Q: What does rev-vdW-DF2 give for orthorhombic F6MgSn2 [Pmn2_1]?
A: The net moment is 0.00 μB/formula unit.

Task: estimate the HSE06 result for 2H-LiNbSe2.
Answer: net moment 0.00 μB/formula unit

Task: estimate the r2SCAN+rVV10 result for CsH2PO4 [P21].
Answer: net moment 0.00 μB/formula unit

Q: What does r2SCAN give for orthorhombic Mn2Si [Pnma]?
A: The net moment is 5.47 μB/formula unit.